tetragonal Y₂Ir₅AlB₂ (P4/mbm, tetragonal), iridium-193 Mössbauer spectra
functional: r2SCAN meta-GGA
mean isomer shift against Ir metal: -0.12 mm/s

monoclinic Ir₃Te₄Se₂ (C2/m, monoclinic), iridium-193 Mössbauer spectra
functional: r2SCAN meta-GGA
mean isomer shift against Ir metal: -0.66 mm/s

tetragonal Ir₄Si₅ (P-4c2, tetragonal), iridium-193 Mössbauer spectra
functional: r2SCAN meta-GGA
mean isomer shift against Ir metal: -0.17 mm/s

ScTa2Ir9 (P4/mmm), 193Ir Mössbauer spectrum
functional: r2SCAN meta-GGA
mean isomer shift against Ir metal: 0.56 mm/s

tetragonal Nb₂CoIr₉ (P4/mmm, tetragonal), iridium-193 Mössbauer spectra
functional: r2SCAN meta-GGA
mean isomer shift against Ir metal: 0.51 mm/s

tetragonal Sr₂MgIr₃As₄ (P-4m2, tetragonal), iridium-193 Mössbauer spectra
functional: r2SCAN meta-GGA
mean isomer shift against Ir metal: -0.27 mm/s

tetragonal Y₂ScIr₄Ga₃ (P-4m2, tetragonal), iridium-193 Mössbauer spectra
functional: r2SCAN meta-GGA
mean isomer shift against Ir metal: 0.74 mm/s

tetragonal La₂RhIr₃Ga₄ (P-4m2, tetragonal), iridium-193 Mössbauer spectra
functional: r2SCAN meta-GGA
mean isomer shift against Ir metal: 0.76 mm/s